At the DFT-r2SCAN level, tetragonal Mg2Rh2Al (P4/mbm) shows an E_hull of 94 meV atom⁻¹, a cohesion energy of 4.23 eV atom⁻¹, a total density of states (TDOS) at E_F of 0.23 per eV per atom, a bare electronic specific heat coefficient γ of 2.75 mJ/(mol K²) and a density of 5.71 g/cm3.

At the r²SCAN+rVV10 level, rhombohedral Cs2Ag2Cd (R-3m) shows an E_hull of 31 meV atom⁻¹, a cohesion energy of 1.85 eV atom⁻¹, a total density of states (TDOS) at E_F of 0.47 per eV per atom, a bare electronic specific heat coefficient γ of 5.50 mJ/(mol K²) and a density of 4.30 g/cm3.

At the DFT-r2SCAN level, NiPd2Cu3 (P4/mmm) shows an E_hull of 57 meV atom⁻¹, a cohesion energy of 4.13 eV atom⁻¹, a total density of states (TDOS) at E_F of 0.47 per eV per atom, a bare electronic specific heat coefficient γ of 6.66 mJ/(mol K²) and a density of 10.23 g/cm3.

According to DFT-r2SCAN, orthorhombic RhPd6Pt5 (Immm) has an E_hull of 21 meV atom⁻¹, a cohesion energy of 4.88 eV atom⁻¹, a total density of states (TDOS) at E_F of 1.33 per eV per atom, a bare electronic specific heat coefficient γ of 37.7 mJ/(mol K²), a density of 15.82 g/cm3 and a spin-orbit-corrected formation energy per atom of -0.019 eV atom⁻¹.

At the DFT-r2SCAN level, monoclinic Y4Pd5Pt (C2/m) shows an E_hull of 53 meV atom⁻¹, a cohesion energy of 5.23 eV atom⁻¹, a total density of states (TDOS) at E_F of 0.45 per eV per atom, a bare electronic specific heat coefficient γ of 10.6 mJ/(mol K²), a density of 8.83 g/cm3 and a spin-orbit-corrected formation energy per atom of -0.951 eV atom⁻¹.

At the DFT-r2SCAN level, orthorhombic Y2Zn3Sn3 (Pmmm) shows an E_hull of 119 meV atom⁻¹, a cohesion energy of 3.21 eV atom⁻¹, a total density of states (TDOS) at E_F of 0.38 per eV per atom, a bare electronic specific heat coefficient γ of 7.20 mJ/(mol K²), a density of 6.95 g/cm3 and a spin-orbit-corrected formation energy per atom of -0.406 eV atom⁻¹.

At the DFT-r2SCAN level, trigonal La3Rh9P2 (P-3m1) shows an E_hull of 12 meV atom⁻¹, a cohesion energy of 5.67 eV atom⁻¹, a total density of states (TDOS) at E_F of 0.59 per eV per atom, a bare electronic specific heat coefficient γ of 19.5 mJ/(mol K²) and a density of 9.59 g/cm3.

At the DFT-r2SCAN level, hexagonal La3RhPd2Sn3 (P-62m) shows an E_hull of 0.0 meV atom⁻¹, a cohesion energy of 4.91 eV atom⁻¹, a total density of states (TDOS) at E_F of 0.34 per eV per atom, a bare electronic specific heat coefficient γ of 7.11 mJ/(mol K²), a density of 8.48 g/cm3 and a spin-orbit-corrected formation energy per atom of -0.992 eV atom⁻¹.

According to r²SCAN+rVV10, In6SnBi2 (Amm2) has an E_hull of 65 meV atom⁻¹, a cohesion energy of 2.67 eV atom⁻¹, a total density of states (TDOS) at E_F of 0.41 per eV per atom, a bare electronic specific heat coefficient γ of 8.64 mJ/(mol K²), a density of 7.81 g/cm3 and a spin-orbit-corrected formation energy per atom of 0.050 eV atom⁻¹.

At the DFT-r2SCAN level, trigonal SrAl2Ge2 (P-3m1) shows an E_hull of 0.0 meV atom⁻¹, a cohesion energy of 3.84 eV atom⁻¹, a total density of states (TDOS) at E_F of 0.05 per eV per atom, a bare electronic specific heat coefficient γ of 0.60 mJ/(mol K²) and a density of 4.12 g/cm3.

At the DFT-r2SCAN level, cubic LiPtGa2 (Fm-3m) shows an E_hull of 14 meV atom⁻¹, a cohesion energy of 3.89 eV atom⁻¹, a total density of states (TDOS) at E_F of 0.21 per eV per atom, a bare electronic specific heat coefficient γ of 2.04 mJ/(mol K²), a density of 9.98 g/cm3 and a spin-orbit-corrected formation energy per atom of -0.643 eV atom⁻¹.

At the DFT-r2SCAN level, tetragonal TiIn2 (P4/mmm) shows an E_hull of 62 meV atom⁻¹, a cohesion energy of 3.35 eV atom⁻¹, a total density of states (TDOS) at E_F of 0.47 per eV per atom, a bare electronic specific heat coefficient γ of 3.33 mJ/(mol K²) and a density of 7.03 g/cm3.

According to DFT-r2SCAN, hexagonal V2Rh3Pt3 (P-6m2) has an E_hull of 18 meV atom⁻¹, a cohesion energy of 5.80 eV atom⁻¹, a total density of states (TDOS) at E_F of 0.82 per eV per atom, a bare electronic specific heat coefficient γ of 15.52 mJ/(mol K²), a density of 14.73 g/cm3 and a spin-orbit-corrected formation energy per atom of -0.460 eV atom⁻¹.

According to DFT-r2SCAN, orthorhombic LaEu2B2N4 (Immm) has an E_hull of 27 meV atom⁻¹, a cohesion energy of 5.76 eV atom⁻¹, a total density of states (TDOS) at E_F of 0.76 per eV per atom, a bare electronic specific heat coefficient γ of 16.20 mJ/(mol K²) and a density of 7.02 g/cm3.

At the r²SCAN+U level, orthorhombic Bi2MnIrO8 (Cmmm) shows an E_hull of 124 meV atom⁻¹, a total density of states (TDOS) at E_F of 0.23 per eV per atom, a bare electronic specific heat coefficient γ of 6.6 mJ/(mol K²), a density of 8.64 g/cm3 and a spin-orbit-corrected formation energy per atom of -1.142 eV atom⁻¹.

According to r²SCAN+rVV10, triclinic Ag4Cl5 (P-1) has an E_hull of 26 meV atom⁻¹, a cohesion energy of 2.78 eV atom⁻¹, a total density of states (TDOS) at E_F of 0.57 per eV per atom, a bare electronic specific heat coefficient γ of 12.06 mJ/(mol K²) and a density of 5.20 g/cm3.

According to DFT-r2SCAN, cubic ScMnRhPd (F-43m) has an E_hull of 53 meV atom⁻¹, a cohesion energy of 4.96 eV atom⁻¹, a total density of states (TDOS) at E_F of 0.39 per eV per atom, a bare electronic specific heat coefficient γ of 3.72 mJ/(mol K²) and a density of 8.15 g/cm3.

According to DFT-r2SCAN, WPd6Cu5 (Cmmm) has an E_hull of 38 meV atom⁻¹, a cohesion energy of 4.41 eV atom⁻¹, a total density of states (TDOS) at E_F of 0.46 per eV per atom, a bare electronic specific heat coefficient γ of 13.1 mJ/(mol K²), a density of 11.61 g/cm3 and a spin-orbit-corrected formation energy per atom of -0.073 eV atom⁻¹.

At the DFT-r2SCAN level, Ni7Ge8 (P2/m) shows an E_hull of 40 meV atom⁻¹, a cohesion energy of 4.45 eV atom⁻¹, a total density of states (TDOS) at E_F of 0.33 per eV per atom, a bare electronic specific heat coefficient γ of 11.7 mJ/(mol K²) and a density of 8.05 g/cm3.

At the DFT-r2SCAN level, Cr4Mn2Ga3C3 (C2/c) shows an E_hull of 0.0 meV atom⁻¹, a cohesion energy of 4.44 eV atom⁻¹, a total density of states (TDOS) at E_F of 0.31 per eV per atom, a bare electronic specific heat coefficient γ of 8.8 mJ/(mol K²) and a density of 6.76 g/cm3.

At the DFT-r2SCAN level, rhombohedral Li4Pu3HfS8 (R-3m) shows an E_hull of 56 meV atom⁻¹, a cohesion energy of 4.72 eV atom⁻¹, a total density of states (TDOS) at E_F of 0.50 per eV per atom, a bare electronic specific heat coefficient γ of 18.7 mJ/(mol K²), a density of 6.03 g/cm3 and a spin-orbit-corrected formation energy per atom of -1.829 eV atom⁻¹.

According to DFT-r2SCAN, tetragonal YTi2Pt9 (P4/mmm) has an E_hull of 0.0 meV atom⁻¹, a cohesion energy of 6.36 eV atom⁻¹, a total density of states (TDOS) at E_F of 0.32 per eV per atom, a bare electronic specific heat coefficient γ of 9.1 mJ/(mol K²), a density of 17.04 g/cm3 and a spin-orbit-corrected formation energy per atom of -0.951 eV atom⁻¹.

According to DFT-r2SCAN, Sr2Rh4PdSn3 (P-4m2) has an E_hull of 45 meV atom⁻¹, a cohesion energy of 4.51 eV atom⁻¹, a total density of states (TDOS) at E_F of 0.40 per eV per atom, a bare electronic specific heat coefficient γ of 9.3 mJ/(mol K²), a density of 8.14 g/cm3 and a spin-orbit-corrected formation energy per atom of -0.582 eV atom⁻¹.

At the DFT-r2SCAN level, tetragonal YMg4Au5 (P4/mmm) shows an E_hull of 28 meV atom⁻¹, a cohesion energy of 3.47 eV atom⁻¹, a total density of states (TDOS) at E_F of 0.36 per eV per atom, a bare electronic specific heat coefficient γ of 8.4 mJ/(mol K²), a density of 10.46 g/cm3 and a spin-orbit-corrected formation energy per atom of -0.676 eV atom⁻¹.

According to r²SCAN+rVV10, Rb3K2As4 (C2/m) has an E_hull of 3 meV atom⁻¹, a cohesion energy of 2.41 eV atom⁻¹, a total density of states (TDOS) at E_F of 0.24 per eV per atom, a bare electronic specific heat coefficient γ of 5.22 mJ/(mol K²) and a density of 3.47 g/cm3.

According to DFT-r2SCAN, monoclinic La11Co4In9 (P2/m) has an E_hull of 55 meV atom⁻¹, a cohesion energy of 3.95 eV atom⁻¹, a total density of states (TDOS) at E_F of 0.58 per eV per atom, a bare electronic specific heat coefficient γ of 33.1 mJ/(mol K²) and a density of 7.03 g/cm3.

At the DFT-r2SCAN level, Ti2Nb3Si4 (P21/c) shows an E_hull of 47 meV atom⁻¹, a cohesion energy of 6.00 eV atom⁻¹, a total density of states (TDOS) at E_F of 0.37 per eV per atom, a bare electronic specific heat coefficient γ of 7.92 mJ/(mol K²) and a density of 5.71 g/cm3.

According to DFT-r2SCAN, Ca2Au5Ge2 (P4/mmm) has an E_hull of 79 meV atom⁻¹, a cohesion energy of 3.71 eV atom⁻¹, a total density of states (TDOS) at E_F of 0.25 per eV per atom, a bare electronic specific heat coefficient γ of 5.31 mJ/(mol K²), a density of 11 g/cm3 and a spin-orbit-corrected formation energy per atom of -0.491 eV atom⁻¹.

At the DFT-r2SCAN level, rhombohedral CaAl3 (R-3m) shows an E_hull of 8 meV atom⁻¹, a cohesion energy of 3.48 eV atom⁻¹, a total density of states (TDOS) at E_F of 0.41 per eV per atom, a bare electronic specific heat coefficient γ of 3.92 mJ/(mol K²) and a density of 2.47 g/cm3.

According to DFT-r2SCAN, tetragonal MgZr4Cu (P4/mmm) has an E_hull of 12 meV atom⁻¹, a cohesion energy of 4.79 eV atom⁻¹, a total density of states (TDOS) at E_F of 0.65 per eV per atom, a bare electronic specific heat coefficient γ of 9.12 mJ/(mol K²) and a density of 5.89 g/cm3.

According to DFT-r2SCAN, orthorhombic Fe5NiPt6 (Cmmm) has an E_hull of 1 meV atom⁻¹, a cohesion energy of 5.50 eV atom⁻¹, a total density of states (TDOS) at E_F of 0.46 per eV per atom, a bare electronic specific heat coefficient γ of 13.0 mJ/(mol K²), a density of 15.11 g/cm3 and a spin-orbit-corrected formation energy per atom of -0.314 eV atom⁻¹.

At the DFT-r2SCAN level, tetragonal Ag6GaSn (P4/mmm) shows an E_hull of 47 meV atom⁻¹, a cohesion energy of 2.88 eV atom⁻¹, a total density of states (TDOS) at E_F of 0.31 per eV per atom, a bare electronic specific heat coefficient γ of 5.76 mJ/(mol K²), a density of 9.69 g/cm3 and a spin-orbit-corrected formation energy per atom of 0.039 eV atom⁻¹.